Simulation summary

MgGeSe2 (space group P-3m1, trigonal) by PET-OMAD-S (machine-learned potential) => unit cell volume 85.80 Å³, number of formula units Z 1
Sc2CO (space group C2/c, monoclinic) by r2SCAN meta-GGA => unit cell volume 381.8 Å³, number of formula units Z 8
AgSnGaF6 (space group P3, trigonal) by SevenNet-l3i5 (machine-learned potential) => cell volume V 137.4 Å³, number of atoms in the cell 9
strontium zinc oxide (SrZnO2) (space group R-3m, rhombohedral) by DFT (PBEsol) => unit cell volume (hexagonal axes, 12 atoms) 221.3 Å³
Ti4CuGa11 (space group I4/mmm, tetragonal) by r2SCAN meta-GGA => unit-cell volume (Z = 2) 480.0 Å³
AlTaO4 (space group P2/c) by DFT (PBEsol) => unit cell volume 120.8 Å³, number of formula units Z 2
nickel perrhenate (NiRe2O8) (space group P-3m1, trigonal) by r2SCAN+U => volume of the unit cell (11 atoms) 175.7 Å³, volume per atom 15.97 Å³
Ba3CaSi2O9 (space group P-3m1, trigonal) by DFT (PBEsol) => unit cell volume 188.3 Å³, number of atoms in the cell 15, volume per atom 12.55 Å³
La4FeSb2S10 (space group Pbcm, orthorhombic) by RPBE => cell volume V (68 atoms) 1598 Å³, volume per atom 23.50 Å³
ScFe2AlO6 (space group P4/mmm, tetragonal) by r2SCAN meta-GGA => unit cell volume 102.8 Å³, number of atoms in the cell 10
Na4HgSb2 (space group R-3m) by DFT-LDA => unit cell volume (hexagonal axes, 21 atoms) 657.4 Å³
HfZrGeTiO8 (space group I-4) by r2SCAN+D3(BJ)-ATM => unit cell volume 247.0 Å³, number of formula units Z 2, volume per atom 10.29 Å³
Li4TaNb3O12 (space group R3, rhombohedral) by r2SCAN meta-GGA => unit-cell volume (hexagonal axes) 633.6 Å³, number of atoms in the cell 60
HgSiSb2 (space group R3m, rhombohedral) by DFT (PBE) => unit cell volume (hexagonal axes, Z = 3) 386.9 Å³, volume per atom 32.24 Å³
C3H12BiCl3N6S3 (space group Cc, monoclinic) by r2SCAN+rVV10 => unit cell volume (Z = 4) 1493 Å³
V3NbAl2N2 (space group P3m1, trigonal) by DFT (PBEsol) => conventional cell volume (8 atoms) 96.29 Å³
Hg4ZnS4Te (space group Imm2, orthorhombic) by DFT-LDA => unit-cell volume 501.1 Å³, number of formula units Z 2
BaYCuSe3 (space group Cmcm, orthorhombic) by HSE06 hybrid DFT => conventional cell volume 623.4 Å³, number of atoms in the cell 24
YAlSbAsO8 (space group I-4m2) by DFT (PBEsol) => conventional cell volume 291.4 Å³, number of atoms in the cell 24
NdCu2Ge2 (space group I4/mmm, tetragonal) by MACE-MPA-0 (machine-learned potential) => unit cell volume 178.2 Å³, number of atoms in the cell 10
Fe4Al3 (space group C2/m) by r2SCAN meta-GGA => volume of the conventional unit cell (28 atoms) 349.2 Å³
Cd4Te3Se (space group P-43m) by bond-order (force field) => unit-cell volume 258.5 Å³, number of atoms in the cell 8
CdIn2GeO6 (space group P-6m2, hexagonal) by LAK => unit-cell volume (10 atoms) 135.1 Å³
WZrTiSe6 (space group Cm, monoclinic) by rev-vdW-DF2 => unit cell volume 395.0 Å³, number of atoms in the cell 18
rock-salt yttrium monosulfide (space group Fm-3m, cubic) by revTPSS => volume of the conventional unit cell 167.5 Å³, number of atoms in the cell 8
Cr3ZrCN3 (space group P3m1) by PET-OMat-S (machine-learned potential) => volume of the conventional unit cell (8 atoms) 74.74 Å³, volume per atom 9.342 Å³
GdCuSi2 (space group Cmcm, orthorhombic) by r2SCAN meta-GGA => unit cell volume 272.8 Å³, number of atoms in the cell 16
Y2InGaO6 (space group P-6m2, hexagonal) by MACE-MPA-0 (machine-learned potential) => cell volume V 137.3 Å³, number of formula units Z 1
La4FeSb9 (space group C2/m, monoclinic) by DFT (PBE) => unit cell volume (Z = 4) 1635 Å³, volume per atom 29.19 Å³
Zr3As (space group Cmcm, orthorhombic) by r2SCAN meta-GGA => unit cell volume (16 atoms) 335.5 Å³
Hf3SnS8 (space group P2, monoclinic) by MACE-MPA-0 (machine-learned potential) => unit cell volume 263.8 Å³, number of atoms in the cell 12
Ta3Nb2W (space group Cmmm, orthorhombic) by HSE06 hybrid DFT => unit-cell volume (12 atoms) 210.8 Å³, volume per atom 17.57 Å³